HSE06 with spin–orbit coupling predicts that Ga$_{0.5625}$In$_{0.4375}$As/In$_{0.4375}$Al$_{0.5625}$As$_{0.375}$P$_{0.625}$ on a (001) GaAs substrate has an electron barrier from the first layer into the second of 0.554 eV, a hole barrier from the first layer into the second of 0.680 eV, a theoretical first layer's gap of 0.784 eV and a theoretical second layer's gap of 2.02 eV. r²SCAN+rVV10 gives cubic GeTe (100) on top of tetragonal AlInP$_{2}$ (100) [zincblende (110)] a work of separation of 0.73 J/m², a shortest distance across of 2.42 Å and an interface dipole of -0.99 eV. r²SCAN+U predicts that Rb2NaVF6 (space group R-3m) has a theoretical least direct gap of 1.87 eV. r²SCAN with spin–orbit coupling predicts that Mn$_{2}$NiZn (space group P4mm, no. 99) has an orbital moments (spins along c, Ni) of 0.035 μB and an orbital moments (spins along a, Ni) of 0.032 μB. DFT (r2SCAN) gives CaLu$_{2}$O$_{4}$ (space group Fd$\bar{3}$m, no. 227) an electron Frohlich coupling of 1.84, an electron polaron binding of 128 meV, an electron polaron mass of 0.59 m_e and a mean longitudinal polar phonon of 68 meV. DFT (r2SCAN) gives NaLiB4O7 (space group Fdd2) an electronic permittivity of 2.50, an ionic permittivity of 3.53, a refractive index of 1.58, a birefringence of 0.055, a reflectance below the gap of 0.051 and an electronic polarisability of 9.51 Å³ per formula unit. r²SCAN with HSE06 band edges gives $\mathrm{N_{O}}$ in Li$_{2}$Pt(IO$_{3}$)$_{6}$ (space group P3, no. 143) (Wyck. 3d, x/a = 0.53, y/b = 0.39, z/c = 0.32) a unpaired electrons (charge +3) of 0.00, a unpaired electrons (charge +2) of 1, a unpaired electrons (charge +1) of 0.00, a unpaired electrons (charge 0) of 1 and a unpaired electrons (charge -1) of 0.00. DFT (r2SCAN) gives CoNi$_{2}$InB (space group P4/mmm, no. 123) an interband ε2 (0.5 eV) of 43, an interband ε2 (0.75 eV) of 49, an interband ε2 (1 eV) of 42, an interband ε2 (1.25 eV) of 31, an interband ε2 (1.5 eV) of 17 and an interband ε2 (2 eV) of 14. r²SCAN+rVV10 predicts that Ba$_{2}$GaGeP (space group P2$_{1}$/m, no. 11) has a bulk over shear modulus of 1.98, a longitudinal sound speed of 3.44 km/s, a transverse sound speed of 1.89 km/s, a mean sound speed of 2.10 km/s, a Debye temperature of 197 K and a minimum lattice thermal conductivity of 0.40 W/(m K). r²SCAN+rVV10 predicts that CH$_{5}$B$_{9}$Br$_{5}$Cs (space group P4/nmm, no. 129) has a gap slope with pressure of -81.0 meV/GPa, a theoretical gap slope with log volume of 0.99 eV, a theoretical least direct gap slope with log volume of 1.28 eV and a hydrostatic bulk modulus of 12.2 GPa. hybrid DFT (HSE06) gives C30H32Cl2Cu2N6O2S2 (space group C2/m) a theoretical band gap of 2.54 eV. DFT (r2SCAN) predicts that $\mathrm{Ag_{Au}}$ (3-fold site) in Sr$_{3}$Au$_{4}$Al$_{2}$ (space group C2/m, no. 12) (substituted fraction x = 1/12) has a density of states within about 0.4 eV of the Fermi level of 0.515 states/eV per atom. DFT (PBEsol) gives YTaGe (space group P4/nmm, no. 129) a theoretical band gap of 0.00 eV. r²SCAN with spin–orbit coupling predicts that electrons in beta-SnF2 (space group P212121) has a Seebeck coefficient at 300 K (doping 1e+18 per cm³) of -560 μV/K, a Seebeck coefficient at 300 K (doping 1e+19 per cm³) of -364 μV/K, a Seebeck coefficient at 300 K (doping 1e+20 per cm³) of -183 μV/K and a Seebeck coefficient at 300 K (doping 1e+21 per cm³) of -64 μV/K. DFT (r2SCAN) predicts that Cd2Hg3Te5 (space group I-4m2) has a formation energy of -0.34 eV per atom. HSE06 with spin–orbit coupling predicts that electrons in Mg3BiN (space group Pm-3m) has a Seebeck coefficient at 600 K (doping 1e+18 per cm³) of -485 μV/K, a Seebeck coefficient at 600 K (doping 1e+19 per cm³) of -291 μV/K and a Seebeck coefficient at 600 K (doping 1e+20 per cm³) of -124 μV/K. DFT (PBEsol) gives LaMgZn$_{2}$ (space group Amm2, no. 38) a lowest optical phonon at the zone centre (negative if imaginary) of 100.3 cm⁻¹. r²SCAN+rVV10 gives a-Te$_{30}$Sb$_{28}$Se$_{22}$Si$_{20}$ (remark: a learned potential made the glass) an electronic dielectric constant of 11.4 and a static dielectric constant of 18.4. r²SCAN+U gives Mg14ZnMnO16 (space group Pmmm) a mean electron effective mass of 0.37 electron masses. r²SCAN+rVV10 gives RhSbTe$_{4}$ (space group P2/m, no. 10) a layer ionisation energy of 5.06 eV, a layer electron affinity of 5.00 eV, a layer thickness between outermost nuclei of 3.29 Å, a layer spacing in the crystal of 5.51 Å and a shortest contact between layers of 3.23 Å. r²SCAN+U gives Cr$_{3}$O$_{8}$ (space group P$\bar{3}$, no. 147) (remark: the magnetic order is undecided) a largest atomic moment of 1.68 μB, a magnetisation of 0.15 T and a lead of parallel spins over the best other order of 0.0 meV per magnetic atom. DFT (r2SCAN) predicts that SrPd3O6 (space group Cmmm) has a volume of 12.1 Å³ per atom. DFT (PBEsol) predicts that RuCo$_{3}$GeSi$_{3}$ (space group R3, no. 146) ((0001) in-plane biaxial strain of -3%) has a density of states within about 0.2 eV of the Fermi level of 0.582 states/eV per atom, a spin polarisation near the Fermi level of -21.29 %, a largest spin moment on one atom of 0.248 μB, an energy relative to the unstrained cell of 26.13 meV/atom and a mean in-plane stress, positive in tension of -12.52 GPa. r²SCAN+rVV10 predicts that Bi$_{3}$Te$_{2}$Se$_{2}$ (space group C2/m, no. 12) has a mean interband ε2 from 800 to 2500 nm of 8.9.